Compound  Space group  System  Theory  Result  experiment
(111̄) Al1 Cu2 Ga1 S2 Se2 surface  C2  top layer Cu, then Se, from the bulk band edges  HSE06  surface electron affinity 3.75 eV  -
SrGa2S4  Cccm  -  r2SCAN  calculated band-gap energy 3.13 eV  SrGa2S4 (orthorhombic, Fddd): band gap 4.4 eV